Computed values

Compound, Symmetry, Theory, Result, expt.
Mo2O3, "P4/mbm, tetragonal", r²SCAN, ΔE_f -1.77 eV/atom, -
CoRhIr2, "Cm, monoclinic", r²SCAN, average Bader charge of Co 0.49 e; average Bader charge of Rh -0.03 e; average Bader charge of Ir -0.23 e, -
C8H6O4, "P21/c, monoclinic", HSE06, theoretical band gap E_g 3.65 eV, -
LaPd4Ag2, "I4/mmm, tetragonal", r²SCAN, shear modulus of elasticity 31.0 GPa; Young modulus 85.8 GPa; Poisson's ratio ν 0.38; ρ_calc 10.2 g/cm3; B 122 GPa; universal anisotropy index (5G_V/G_R + K_V/K_R − 6) 0.78, -
Ca3Co2O5, "P-3m1, trigonal", r2SCAN+U, ΔE_f -2.38 eV/atom, -
Ti4BN2, "Cmcm, orthorhombic", r²SCAN, net magnetization 0.00 μB/atom, -
C9H6O4Zn, "P21/c, monoclinic", r2SCAN+rVV10, "effective mass of holes in the a direction 0.82 mₑ; b-axis hole mass m_h,b 12 mₑ", -
hydrophilite (CaCl2), -, optB88-vdW, ΔE_f -2.71 eV/atom, formation enthalpy -190 kcal/mol